Calculated properties

compound	symmetry	functional	magnetic moment [μB/formula unit]
MnIr₅	Cmmm, #65	r²SCAN	2.10